{"formula": "SnTi3", "sg": "Pm-3m, cubic", "xc": "vdW-DF-C09", "unit cell volume (Z = 1) [Å³]": 70.27}
{"formula": "FeRuZrSc", "sg": "F-43m, cubic", "xc": "GGA-PBEsol", "unit-cell volume (Z = 4) [Å³]": 250.2}
{"formula": "Ba2B6O9(OH)4", "sg": "P21", "xc": "vdW-DF3-opt2", "unit cell volume (Z = 2) [Å³]": 491.5}
{"formula": "Re3MoS5Se3", "sg": "Pm", "xc": "PBE+D3(BJ)", "cell volume V (12 atoms) [Å³]": 217.2, "volume per atom [Å³]": 18.10}
{"formula": "Pd2SiGe", "sg": "Pmc21", "xc": "GGA-PBEsol", "unit cell volume [Å³]": 121.5, "number of atoms in the cell": 8, "volume per atom [Å³]": 15.19}
{"formula": "La3SbHO2Cl", "sg": "P4/nmm", "xc": "r2SCAN+rVV10", "volume of the unit cell [Å³]": 330.1, "number of atoms in the cell": 16}
{"formula": "CuNiBa", "sg": "P-6m2, hexagonal", "xc": "SG4", "unit cell volume (Z = 1) [Å³]": 66.39}
{"formula": "Sn3Bi2Te2S4", "sg": "R-3m, rhombohedral", "xc": "r2SCAN+rVV10", "conventional cell volume (hexagonal axes) [Å³]": 912.4, "number of formula units Z": 3, "volume per atom [Å³]": 27.65}
{"formula": "Ni4Mg3Si3", "sg": "Pm", "xc": "SevenNet-0 (machine-learned potential)", "unit cell volume (Z = 1) [Å³]": 142.4}
{"formula": "Zr3NS4O17F5", "sg": "P1, triclinic", "xc": "r2SCAN meta-GGA", "unit cell volume [Å³]": 438.3, "number of formula units Z": 1, "volume per atom [Å³]": 14.61}
{"formula": "BaAl2O4 (barium aluminate)", "sg": "C2, monoclinic", "xc": "r2SCAN meta-GGA", "remark": "doubtful", "conventional cell volume [Å³]": 417.1, "number of formula units Z": 4}
{"formula": "HfSc4Mg3", "sg": "P4/mmm, tetragonal", "xc": "r2SCAN+rVV10+SOC", "volume of the conventional unit cell [Å³]": 185.5, "number of formula units Z": 1, "volume per atom [Å³]": 23.19}
{"formula": "6H-zinc sulfide", "sg": "P6_3mc, hexagonal", "xc": "r2SCAN meta-GGA", "volume of the unit cell [Å³]": 234.9, "number of atoms in the cell": 12}
{"formula": "Na3AlAs2", "sg": "Ibam", "xc": "GGA-PBE", "cell volume (Z = 4) [Å³]": 596.2}
{"formula": "C3Ge3Si2", "sg": "R3m", "xc": "GFN1-xTB (tight binding)", "volume of the conventional unit cell (hexagonal axes) [Å³]": 372.8, "number of formula units Z": 3, "volume per atom [Å³]": 15.53}
{"formula": "YNa3O3", "sg": "Pm-3m, cubic", "xc": "GGA-PBEsol", "volume of the unit cell [Å³]": 99.69, "number of atoms in the cell": 7}
{"formula": "Ba3SiO5 (tribarium silicate)", "sg": "P-43m, cubic", "xc": "MACE-MPA-0 (machine-learned potential)", "unit cell volume (9 atoms) [Å³]": 172.1}
{"formula": "Cr2Mg3Si", "sg": "Fd-3m, cubic", "xc": "GGA-PBE", "unit-cell volume (96 atoms) [Å³]": 1640}
{"formula": "β-mercury sulfide", "sg": "F-43m, cubic", "xc": "Stillinger-Weber (force field)", "unit cell volume (8 atoms) [Å³]": 201.0}
{"formula": "CsHS3", "sg": "P2_1, monoclinic", "xc": "WC", "unit cell volume (10 atoms) [Å³]": 266.7}
{"formula": "Rh2CaSi2", "sg": "I4/mmm, tetragonal", "xc": "r2SCAN meta-GGA", "cell volume V (Z = 2) [Å³]": 165.9, "volume per atom [Å³]": 16.59}
{"formula": "SnNiY", "sg": "Pnma, orthorhombic", "xc": "GGA-PBE", "volume of the conventional unit cell [Å³]": 246.6, "number of formula units Z": 4}
{"formula": "calcite-type magnesium carbonate", "xc": "MACE-MPA-0+D3(BJ) (machine-learned potential)", "unit cell volume (hexagonal axes, Z = 6) [Å³]": 283.4}
{"formula": "In2Sc3GdN6", "sg": "P3m1, trigonal", "xc": "PET-OMat-S (machine-learned potential)", "unit cell volume [Å³]": 151.9, "number of formula units Z": 1}
{"formula": "Bi2OS2", "sg": "P4/nmm, tetragonal", "xc": "PBE+D3(BJ)", "unit cell volume [Å³]": 216.2, "number of formula units Z": 2}
{"formula": "CaSnSe2", "sg": "R-3m", "xc": "r2SCAN meta-GGA", "unit cell volume (hexagonal axes) [Å³]": 326.2, "number of formula units Z": 3, "volume per atom [Å³]": 27.18}
{"formula": "GdThBi2", "sg": "R-3m", "xc": "r2SCAN meta-GGA", "unit-cell volume (hexagonal axes) [Å³]": 399.7, "number of atoms in the cell": 12}
{"formula": "AlTa2C MAX phase", "sg": "P6_3/mmc, hexagonal", "xc": "HSE06 hybrid DFT", "unit cell volume (8 atoms) [Å³]": 114.0, "volume per atom [Å³]": 14.25}
{"formula": "CuTlPO4", "sg": "C2/c, monoclinic", "xc": "r2SCAN meta-GGA", "conventional cell volume [Å³]": 837.8, "number of atoms in the cell": 56}
{"formula": "PbGeBr4", "sg": "P2/m, monoclinic", "xc": "DFT-LDA", "volume of the unit cell (Z = 1) [Å³]": 177.7, "volume per atom [Å³]": 29.61}
{"formula": "GaCuC4N4", "sg": "P-43m, cubic", "xc": "GGA-PBEsol", "volume of the unit cell (Z = 1) [Å³]": 194.6}
{"formula": "TiCaGeO5", "sg": "C2/c, monoclinic", "xc": "r2SCAN meta-GGA", "unit cell volume (32 atoms) [Å³]": 386.9}